Calculations on orthorhombic PtSnS2Te2 (space group Imm2) with WC yield a density of states within about 0.4 eV of the Fermi level of 0.242 states/eV per atom.
Calculations on rhombohedral Ni2Np (space group R-3m) (uniaxial [0001] strain of +1%) with DFT-PBEsol yield a density of states within about 0.4 eV of the Fermi level of 1.946 states/eV per atom.
With DFT-HSE06, we obtain for a Pd substitutional on Ag (4-fold site) in orthorhombic Bi4InAg3Sr2 (space group C222) (1 in every 9 substituted) a density of states within about 0.4 eV of the Fermi level of 0.235 states/eV per atom.
With rVV10, we obtain for rhombohedral arsenic monoselenide (space group R-3m) a density of states within about 0.4 eV of the Fermi level of 0.649 states/eV per atom and a highest zone-centre vibration of the computed cell of 161.1 cm⁻¹.
Calculations on neutral B on the Fe site (site 1 of 3) in hexagonal Fe7B3 (space group P6_3mc) (periodic cell with 40 atoms) with DFT-HSE06 yield a density of states within about 0.4 eV of the Fermi level of 0.271 states/eV per atom, a spin polarisation near the Fermi level of -27.89 %, a net spin moment of the cell of 67.12 μB and a largest spin moment on one atom of 2.882 μB.
With DFT-HSE06, we obtain for α-AuTi a density of states within about 0.4 eV of the Fermi level of 0.393 states/eV per atom.
Calculations on orthorhombic GaScYLaC (space group Pmmm) ((001) biaxial strain, ε = +0.8%) with DFT-PBEsol yield a density of states within about 0.4 eV of the Fermi level of 0.572 states/eV per atom, an energy relative to the unstrained cell of 1.145 meV/atom and a mean in-plane stress, positive in tension of 1.246 GPa.
Calculations on a Sr substitutional on In in cubic InPd3 (space group Pm-3m) (1 in every 8 substituted) with DFT-HSE06 yield a density of states within about 0.4 eV of the Fermi level of 0.517 states/eV per atom.
With OFR2, we obtain for a N substitutional on C (site 2 of 7) in monoclinic NbHf5TiC7 (space group Cm) (1 in every 21 substituted) a density of states within about 0.4 eV of the Fermi level of 0.201 states/eV per atom.
With DFT-HSE06, we obtain for a neutral vacancy on the N sublattice (next to 6 W) in hexagonal Cr2W3N5 (space group P-6m2) (periodic cell with 40 atoms) a density of states within about 0.4 eV of the Fermi level of 0.400 states/eV per atom.
With optPBE-vdW, we obtain for trigonal Ni3IrGe2 (space group P3m1) a density of states within about 0.4 eV of the Fermi level of 0.601 states/eV per atom.
With PBEsol+SOC, we obtain for tetragonal Fe3N2 (space group I4/mmm) (antiferromagnetic order between adjacent (110) planes) a density of states within about 0.4 eV of the Fermi level of 1.079 states/eV per atom, a largest spin moment on one atom of 2.464 μB and a largest orbital moment on one atom, in size of 0.045 μB.